We ran r²SCAN+rVV10 on SmBr<sub>3</sub> (Cmcm) (remark: 4f moments left out) and found that its magnetic moment is 0.00 μB per formula unit.
We ran WC on MnCo5 (Cmmm) and found that its magnetic moment is 8.94 μB per formula unit.
We ran vdW-DF-cx on TaMoO4 (P21/c) (remark: other calculations of this phase find no net moment) and found that its magnetic moment is 2.91 μB per formula unit.
When Y2MgCu2 (P4/mbm) is calculated with r²SCAN, the magnetic moment is 0.00 μB per formula unit.